First-principles data

With r2SCAN meta-GGA, we obtain for Pr$_{2}$BiO$_{2}$ in No. 139 an electric field gradient (EFG) V$_{zz}$ at bismuth nuclei of -82.4 ×10²¹ V/m², a η of the EFG at Bi of 0.00, a Bi quadrupolar coupling magnitude of 841 MHz, a position of the highest-frequency peak in the bismuth NQR spectrum of 140 MHz, an electric field gradient (EFG) V$_{zz}$ at oxygen nuclei of 0.85 ×10²¹ V/m² and a η of the EFG at O of 0.00.
Calculations on LaTaCo in No. 129 with r2SCAN meta-GGA yield an electric field gradient (EFG) V$_{zz}$ at lanthanum nuclei of -3.83 ×10²¹ V/m², a η of the EFG at La of 0.00, a La quadrupolar coupling magnitude of 19.1 MHz, a position of the highest-frequency peak in the lanthanum NQR spectrum of 4.09 MHz, an electric field gradient (EFG) V$_{zz}$ at tantalum nuclei of 20.8 ×10²¹ V/m² and a η of the EFG at Ta of 0.00.
Calculations on Ba2PdO3 in Immm with r2SCAN meta-GGA yield an electric field gradient (EFG) V$_{zz}$ at barium nuclei of -5.89 ×10²¹ V/m², a η of the EFG at Ba of 0.21, a Ba quadrupolar coupling magnitude of 33.6 MHz and a position of the highest-frequency peak in the barium NQR spectrum of 16.9 MHz.
Calculations on Mn2FeO5 in Cmcm with r2SCAN+U yield an electric field gradient (EFG) V$_{zz}$ at manganese nuclei of 3.42 ×10²¹ V/m², a η of the EFG at Mn of 0.79, a Mn quadrupolar coupling magnitude of 27.3 MHz, a position of the highest-frequency peak in the manganese NQR spectrum of 7.48 MHz, an electric field gradient (EFG) V$_{zz}$ at iron nuclei of 3.92 ×10²¹ V/m² and a η of the EFG at Fe of 0.68.
Calculations on TiSn(PO4)2 in P21/m with r2SCAN+rVV10 yield an electric field gradient (EFG) V$_{zz}$ at titanium nuclei of 7.44 ×10²¹ V/m², a η of the EFG at Ti of 0.61, a Ti quadrupolar coupling magnitude of 44.5 MHz, a position of the highest-frequency peak in the titanium NQR spectrum of 9.16 MHz, an electric field gradient (EFG) V$_{zz}$ at tin nuclei of -22.3 ×10²¹ V/m² and a η of the EFG at Sn of 0.21.
With r2SCAN+rVV10, we obtain for Rb$_{5}$O$_{2}$Cl in No. 140 an electric field gradient (EFG) V$_{zz}$ at oxygen nuclei of 1.79 ×10²¹ V/m², a η of the EFG at O of 0.73, an O quadrupolar coupling magnitude of 1.11 MHz, a position of the highest-frequency peak in the oxygen NQR spectrum of 0.307 MHz, an electric field gradient (EFG) V$_{zz}$ at chlorine nuclei of -0.75 ×10²¹ V/m² and a η of the EFG at Cl of 0.00.
Calculations on Li$_{4}$CoSiO$_{6}$ in No. 5 with r2SCAN+U yield an electric field gradient (EFG) V$_{zz}$ at cobalt nuclei of -17.1 ×10²¹ V/m², a η of the EFG at Co of 0.20, a Co quadrupolar coupling magnitude of 174 MHz, a position of the highest-frequency peak in the cobalt NQR spectrum of 37.1 MHz, an electric field gradient (EFG) V$_{zz}$ at silicon nuclei of 0.69 ×10²¹ V/m² and a η of the EFG at Si of 0.05.
Calculations on Nb$_{2}$FePd in No. 123 with r2SCAN meta-GGA yield an electric field gradient (EFG) V$_{zz}$ at niobium nuclei of -0.87 ×10²¹ V/m², a η of the EFG at Nb of 0.00, a Nb quadrupolar coupling magnitude of 6.74 MHz, a position of the highest-frequency peak in the niobium NQR spectrum of 1.12 MHz, an electric field gradient (EFG) V$_{zz}$ at iron nuclei of -0.60 ×10²¹ V/m² and a η of the EFG at Fe of 0.00.